Within Meep, on r2SCAN with the gap of G0W0 from r2SCAN, LaZnSbO (space group P4/nmm) (gap: G0W0, wavelength: 248, period: 100, width: 30, height: 150) is found to have a WGP ER (λ = 248 nm) of 28.4 dB and a WGP transmittance at 248 nm of 49 %.